Simulation summary

Within r²SCAN+rVV10, K3SbTe4 (space group I-43m, No. 217) is found to have an energy above the convex hull of 20 meV per atom, a cohesive energy (E_coh) of 2.76 eV per atom, a density of 4.14 g/cm3 and a DFT+SOC formation energy of -0.809 eV per atom.
Ge4TeSe3(110) (space group Pmn2_1, No. 31) (top layer half a layer of Te, then Ge, from the bulk band edges) was studied in HSE, where its surface ionization potential (IP) equals 4.8 eV.
Li2YPO (space group P4/mmm) was studied in HSE, where its calculated VBM–CBM gap equals 0.6 eV.
Within r²SCAN, Ag6Zn5Al (space group Cmmm, No. 65) is found to have a Fermi-level DOS projected onto Ag 4d orbitals (per eV per Ag atom) of 0.037, a Fermi-level DOS projected onto Zn 3d orbitals (per eV per Zn atom) of 0.004 and a Fermi-level DOS projected onto Al 3p orbitals (per eV per Al atom) of 0.39.
RuGa31Sb24As8 (space group Cm, No. 8) was studied in r²SCAN+rVV10, where its ΔEf equals -0.2 eV per atom.
TiNiCuAl (space group F-43m) (at 4 GPa) was studied in GGA-PBEsol, where its frequency of the lowest Γ-point optical mode (negative values denote imaginary frequencies) equals 141.3 cm^-1.
Within r²SCAN, PdS2O7 (space group P2_1/c, No. 14) is found to have an electron m* at 3° relative to the c axis of 13 m₀ and an electron effective mass me* along the b direction of 48 m₀.
A Se-on-Cl substitution (Se_Cl) in ICl3 (space group P2_1/c, No. 14) (on the 4e position, fractional coordinates 0.29, 0.08, 0.32) was studied in r²SCAN+rVV10 with HSE06 band edges, where its no. of unpaired electrons for defect charge +1 equals 0.00, its no. of unpaired electrons for defect charge 0 equals 1 and its no. of unpaired electrons for defect charge -1 equals 0.00.
Within r²SCAN+U, Ag2Co3(P2O7)2 (space group P-1, No. 2) is found to have an n-type DOS effective mass of 0.96 m₀, a NC (300 K) of 2.4e+19 cm⁻³, an energy distance to the next-lowest conduction band with the same spin orientation of 0.73 eV, a hole effective mass mh* of 8.7 m₀, a density-of-states mass md* for holes of 5.9 m₀ and a NV (300 K) of 3.6e+20 cm⁻³.
CrMn4Co10Si5 (space group R-3m, No. 166) was studied in r²SCAN + SOC, where its magneto-crystalline anisotropy energy density K_MCA equals -0.063 MJ/m³, its E_MAE equals -0.0057 meV per magnetic atom and its spin magnetization equals 1.28 T.
Within GGA-PBEsol, Ruddlesden–Popper Sr3Ti2O7 (space group I4/mmm) (-4.5% biaxial strain in the (110) plane, other dimensions held) is found to have a hole effective mass (harmonic mean over directions) of 1.316 m₀, an E_strain of 69.39 meV per atom and an average in-plane stress (tensile positive) of -21.25 GPa.
Within r²SCAN+rVV10 shifted to the HSE06 gap, CsRbZn2As2 (space group P-3m1, No. 164) is found to have a refractive index at 589 nm (E ⊥ c) of 3.47 and a refractive index along the c axis at 589 nm of 2.44.
EuSc3S6 (space group P2_1/m, No. 11) was studied in r²SCAN, where its minimum Sc–S interatomic distance equals 2.52 Å and its minimum Eu–S interatomic distance equals 2.84 Å.
Within PBEsol+DMFT at 600 K with a fixed double counting, paramagnetic, Mn3Fe26 (space group R3m, No. 160) is found to have a band gap of the paramagnetic state from DMFT of 0.0 eV, a maximum DMFT instantaneous local moment √⟨m_z²⟩ of 2.72 Bohr magnetons and a maximum persistent local magnetic moment along one axis in the paramagnetic state (DMFT) of 2.40 Bohr magnetons.
Within r²SCAN+U, FrCe(SO4)2 (space group P-3) is found to have an energy above the convex hull of 0.0 meV per atom and a density of 3.97 g/cm3.
Sc2Ga3N5 (space group P6_3mc, No. 186) was studied in r²SCAN, where its calculated VBM–CBM gap equals 2.2 eV.